{"formula": "BaSrLa₂Se₄", "sg": "P2/m", "xc": "r2SCAN+rVV10", "L* value": 37, "colour parameter a*": 12, "b* (CIELAB color)": -1, "chroma (C*ab)": 12}
{"formula": "CaCuF6", "sg": "C2/m", "xc": "WC", "remark": "doubtful: the run may have ended in a false, metastable or unconverged electronic or spin state", "DOS within ~0.2 eV of EF [states/eV per atom]": 0.448, "maximum local spin moment [Bohr magnetons]": 0.000}
{"formula": "rock-salt CdS", "sg": "Fm3̄m", "case": "(111) surface plane, top layer half a plane of S, then Cd, from the bulk band edges", "xc": "HSE06", "valence band maximum below the vacuum level [eV]": 7.1, "experimental value": "CdS (P63mc): surface ionisation energy 7.21 eV"}
{"formula": "AgSbO₃–PbTiO₃ heterointerface, strained to AgSbO₃ (001)", "xc": "a dielectric-dependent hybrid + spin-orbit coupling", "VBM of AgSbO₃ relative to PbTiO₃ [eV]": -0.576, "theoretical band gap of AgSbO₃ [eV]": 1.001, "theoretical band gap of PbTiO₃ [eV]": 2.404}
{"formula": "Zr₃Te", "sg": "P4₂/n", "xc": "r2SCAN", "average Bader volume of Zr [Å³]": 20.6, "average Bader volume of Te [Å³]": 29.7}
{"formula": "Bi₂PdZrO₆", "sg": "C2", "xc": "HSE06", "theoretical smallest direct gap [eV]": 2.78, "theoretical band gap including spin-orbit coupling [eV]": 2.47, "theoretical min. direct gap (incl. SOC) [eV]": 2.63}
{"formula": "C22H18CuN10O14S4", "sg": "P-1", "xc": "r2SCAN+rVV10", "μ0M [T]": 0.016}
{"formula": "RbY₃Ag₂Te₆", "sg": "C2/m", "xc": "r2SCAN+rVV10", "number of 4p electrons per rubidium atom in filled states": 6.0, "mean energy of the filled rubidium 4p states measured from the valence band edge [eV]": -11.01, "number of 4d electrons per silver atom in filled states": 9.9, "mean energy of the filled silver 4d states measured from the valence band edge [eV]": -4.42, "number of 4d electrons per yttrium atom in filled states": 1.9, "number of 5s electrons per tellurium atom in filled states": 1.8}
{"formula": "Ca₃C₃Br₂", "sg": "Cmcm", "xc": "r2SCAN", "r2SCAN band gap without spin-orbit coupling [eV]": 1.54}
{"formula": "YHSe", "sg": "P-6m2", "xc": "r2SCAN", "Kurtz–Perry effective second-harmonic generation coefficient dKP [pm/V]": 7.27, "largest nonlinear optical coefficient d with fundamental and second harmonic polarised in the same direction [pm/V]": 10.5, "Miller's rule coefficient Δ [pm/V]": 0.023}
{"formula": "Ag₃NbSeTe₃", "sg": "R3m", "case": "fixed K₃NbSeTe₃ cell", "xc": "r2SCAN", "lowest optical phonon frequency at Γ (imaginary shown as negative) [cm-1]": 21.46}
{"formula": "Ti₇Sn₃O₂₀", "sg": "Cmmm", "case": "p-type carriers", "xc": "HSE06 + spin-orbit coupling", "S at carrier concentration 1e+18 cm⁻³ and T = 300 K [μV K⁻¹]": 556, "S at carrier concentration 1e+19 cm⁻³ and T = 300 K [μV K⁻¹]": 358, "S at carrier concentration 1e+20 cm⁻³ and T = 300 K [μV K⁻¹]": 172, "S at carrier concentration 1e+21 cm⁻³ and T = 300 K [μV K⁻¹]": 57}
{"formula": "Pd6AgAu", "sg": "P4/mmm", "xc": "r2SCAN", "remark": "metallic, and in good metals electrons carry most of the heat", "K/G": 3.34, "longitudinal wave velocity [km s⁻¹]": 4.29, "transverse wave speed cT [km s⁻¹]": 1.98, "average speed of sound [km s⁻¹]": 2.24, "θ_Debye [K]": 267, "glass limit of κ_lat [W m⁻¹ K⁻¹]": 0.74}
{"formula": "La₃YS₆", "sg": "R3̄", "case": "at a temperature of 300 K", "xc": "r2SCAN+rVV10", "κL along a [W m⁻¹ K⁻¹]": 3.9, "lattice thermal conductivity along the b axis [W m⁻¹ K⁻¹]": 3.9, "LTC along the c-axis [W m⁻¹ K⁻¹]": 3.1}
{"formula": "Pt2Te", "sg": "P63/mmc", "xc": "r2SCAN", "temperature coefficient of resistivity at 300 K [% per K]": 0.35, "resistivity ρ at T = 77 K [μΩ-cm]": 3.0, "electrical resistivity ρ at 300 K of a 8 nm wire oriented along the most favourable of the three axes [μΩ-cm]": 22, "electronic mean free path λ at T = 300 K weighted by contribution to the current [nm]": 7.7, "Drude scattering time τ at 300 K [fs]": 8.3, "κe (Wiedemann–Franz, 300 K) [W m⁻¹ K⁻¹]": 48}
{"formula": "Sr3Ag2Al4", "sg": "C2/m", "xc": "r2SCAN", "average volume per atom [A^3/atom]": 27}
{"formula": "Al in contact with Ge(110)", "xc": "r2SCAN with HSE06 band edges", "Schottky barrier Φn [eV]": 0.655, "Schottky barrier Φp [eV]": -0.00190, "experimental value": "Al on Ge: Schottky barrier for electrons 0.48 eV (298 K, vacuum-cleaved surface, capacitance intercept), Schottky barrier for holes 0.18 eV (interface Fermi level above valence-band maximum)"}
{"formula": "R32 Ni₃S₂(101̄1)/Pnnm FeSe₂(101)", "xc": "r2SCAN+rVV10", "remark": "this method failed a lab check: work of separation", "work of separation W_sep [J/m2]": 1.31}
{"formula": "HfSbS", "sg": "C2/m", "xc": "r2SCAN", "elastic modulus c46 [GPa]": 3.0}
{"formula": "SrAlSiH", "sg": "P3m1", "xc": "r2SCAN", "average on-site force constant of Sr [N/m]": 73, "average on-site force constant of Al [N/m]": 157, "average on-site force constant of Si [N/m]": 135, "average on-site force constant of H [N/m]": 63}
{"formula": "dehydroxylated pyrophyllite (Al2Si4O11)", "sg": "P-1", "case": "Si on Al's site", "xc": "r2SCAN+rVV10 with HSE06 band edges", "number of unpaired electrons (q = +1)": 0.00, "number of unpaired electrons (q = 0)": 1, "number of unpaired electrons (q = -1)": 0.00}
{"formula": "Y₅Cu₄Al", "sg": "P4/mmm", "xc": "PBEsol", "elastic stiffness c33 [GPa]": 111.9, "elastic stiffness c44 [GPa]": 42.40, "Poisson's ratio (Voigt–Reuss–Hill average)": 0.286, "longitudinal wave speed cL in a polycrystal [km s⁻¹]": 4.638, "polycrystalline transverse sound velocity [km s⁻¹]": 2.539, "Debye temperature ΘD from the average sound velocity [K]": 307.4}
{"formula": "Cu2SnO5", "sg": "P63/mmc", "xc": "r2SCAN+rVV10", "ρ [g cm⁻³]": 6.05, "energy above the convex hull of competing phases [meV atom⁻¹]": 292, "cohesive energy Ec [eV atom⁻¹]": 4.11}
{"formula": "RbCu₃Se₂", "sg": "C2/m", "xc": "HSE06", "theoretical energy band gap [eV]": 1.1}
{"formula": "BaCu2GeSe4", "sg": "P3121", "xc": "r2SCANh", "average volume per atom [A^3/atom]": 25}
{"formula": "Nb3Au2 on CdZnTe2(001)", "xc": "r2SCAN with HSE06 band edges", "remark": "this method failed its lab check", "Schottky barrier Φn [eV]": 0.63, "Schottky barrier Φp [eV]": 0.85}
{"formula": "Mg₂PdO₄", "sg": "Cmmm", "xc": "r2SCAN", "ε(0)": 9}
{"formula": "CdGe(As₀.₈₉₆P₀.₁₀₄)₂", "sg": "I4̄2d", "case": "random solid solution", "xc": "r2SCAN+rVV10", "E_f [eV atom⁻¹]": -0.1}
{"formula": "CsRb₄H₅", "sg": "Immm", "xc": "HSE06", "theoretical energy band gap [eV]": 3.6}
{"formula": "La₃NiPt₂In₃", "sg": "P6̄2m", "xc": "r2SCAN", "E_f [eV atom⁻¹]": -0.9}
{"formula": "ramsdellite TiO₂", "case": "(100) plane strained biaxially by +2.4%", "xc": "r2SCAN", "maximum distance from O to its first-shell neighbors [Å]": 2.079, "(100) out-of-plane strain [%]": -1.716}
{"formula": "TaPtCu", "sg": "P6̄m2", "xc": "HSE06", "lowest optical phonon frequency at Γ (imaginary shown as negative) [cm-1]": 59.63}